Computed values

Calculations on PtSe [P4<sub>2</sub>/mmc] with r2SCAN yield a shear modulus (Hill average) of 25.17 GPa, a Young's modulus (Hill average) of 70.54 GPa, an elastic constant C11 of 172.6 GPa, an elastic constant C12 of 49.39 GPa and an elastic constant C13 of 107.7 GPa.